| compound | space group | case | functional | result |
|---|---|---|---|---|
| rhombohedral FrAmF6 (francium americium fluoride) | R-3, No. 148 | - | r2SCAN meta-GGA | energy above hull (E_hull) 0.0 meV per atom; density 6.03 g/cm^3; formation enthalpy with spin-orbit coupling -3.225 eV atom⁻¹ |
| monoclinic Tl2BiO5 (thallium bismuth oxide) | C2/c, No. 15 | - | MACE-MPA-0 (machine-learned potential) | VRH shear modulus G 25.33 GPa; polycrystalline Young's modulus (Hill) 70.40 GPa; ν_VRH 0.390; longitudinal wave velocity of the polycrystalline aggregate 3.902 km s⁻¹; aggregate shear-wave velocity VS 1.660 km s⁻¹; elastic-constant Debye temperature TD 222.8 K |
| orthorhombic Cu3GaTe4 (copper gallium telluride) | Pmn2_1, No. 31 | - | r2SCAN+rVV10, harmonic | one-dimensional root-mean-square displacement of tellurium at 298 K from dispersion-corrected r2SCAN 0.1091 angstrom |
| Th3P4-type titanium(IV) nitride | - | temperature: 300, carriers: electrons, doping: 19 | AMSET in r2SCAN | n-type carrier mobility at 300 K computed with AMSET 413 cm²/(V s); Seebeck coefficient calculated with AMSET at 300 K and an electron concentration of 10¹⁹ cm⁻³ -201 μV/K; AMSET-calculated power factor (PF) at 300 K, maximised over electron concentration 27.6 μW/(cm K²) |
| orthorhombic BaRh2Si2 (barium rhodium silicide) | Fddd, No. 70 | - | r2SCAN meta-GGA | mean imaginary dielectric constant ε₂ due to interband transitions at wavelengths of 800 to 2500 nm 24 |
| triclinic Mo2Si4O7(PO4)4 | P-1, No. 2 | at 300 K | r2SCAN+U | median heat-carrier speed in the least thermally conductive direction 1.3 km s⁻¹ |
| monoclinic SrHCl3 | P2_1/c, No. 14 | - | r2SCAN meta-GGA | electron m* at 4° relative to [10−1] 0.40 m₀; electron effective mass along [010] 0.45 m₀; electron m* at 22° relative to [101] 0.48 m₀ |
| tetragonal Mo-Ir-Zn compound Mo2Ir3Zn | P4/mmm, No. 123 | - | r2SCAN meta-GGA | compression modulus 284 GPa |